Calculated properties

Crystal; Space group; Case; Method; Thickness for an optical density of 3 at 193 nm [nm]; Film's refractive index n at 193 nm; Film's extinction coefficient k at 193 nm
Ga2GeTe; I-42d; gap: HSE06; r²SCAN+rVV10 with the gap of HSE06, with independent particles; 42; 1.21; 2.63